Simulation summary

SrLaPt2P2 in P-3m1 / HSE06 hybrid DFT (remark: doubtful: it includes the strain energy of another functional's geometry) / E_f: -1.4 eV/atom
Mg5Zr4 in I4/mmm / GGA-PBEsol / E_f: 0.0 eV/atom
CaMg5InGa in C2/c / r2SCAN meta-GGA / E_f: -0.2 eV/atom
Tl2HgGeTe4 in I-42m / r²SCAN+rVV10 / E_f: -0.2 eV/atom
NiB8 in C2/m / r2SCAN meta-GGA / E_f: 0.0 eV/atom
Ta2PtAl3 in P3m1 / vdW-DF-cx (remark: doubtful: it includes the strain energy of another functional's geometry) / E_f: -0.2 eV/atom
SrPtTe in P2_13 / r2SCAN meta-GGA / E_f: -1.1 eV/atom
Zr2AuB2 in Cmmm / DFT-LDA (remark: doubtful: it includes the strain energy of another functional's geometry) / E_f: -0.8 eV/atom
Pd4Si in Cmmm / optPBE-vdW / E_f: -0.4 eV/atom
TiGe3 in Cmcm / r2SCAN meta-GGA / E_f: -0.2 eV/atom
MgZn3SeTe3 in R3m / GGA-PBEsol / E_f: -0.6 eV/atom
CaMg3Ge8O20 in Pm / MACE-MPA-0 (machine-learned potential) / E_f: -2.1 eV/atom
KIrTe2 in P-3m1 / LDA+SOC / E_f: -0.5 eV/atom
HfCu5Al4 in P4/mmm / DFT-LDA (remark: doubtful: it includes the strain energy of another functional's geometry) / E_f: -0.2 eV/atom
LaBiO2 in P-1 / r²SCAN+rVV10 / E_f: -2.5 eV/atom
Rb6NaLa3Th2O12 in Pnnm / r2SCAN meta-GGA / E_f: -2.8 eV/atom
RbBaHgBi in F-43m / r²SCAN+rVV10 / E_f: -0.7 eV/atom
Pd2HfGa in Pmmn / r2SCAN meta-GGA / E_f: -0.7 eV/atom
ZrNbMoPd in F-43m / r2SCAN meta-GGA / E_f: -0.2 eV/atom
LaMn2Ir3 in P6/mmm / r2SCAN meta-GGA / E_f: -0.5 eV/atom
C2H8Li2N8O8 in C2/c / r²SCAN+rVV10 / E_f: -0.6 eV/atom
PdCr6S8 in R-3 / r2SCAN meta-GGA / E_f: -0.8 eV/atom
Ni6Ga2In in C2/m / HSE06 hybrid DFT (remark: doubtful: it includes the strain energy of another functional's geometry) / E_f: -0.2 eV/atom
Ti2S3Te in Pmn2_1 / OFR2 (remark: doubtful: it includes the strain energy of another functional's geometry) / E_f: -1.3 eV/atom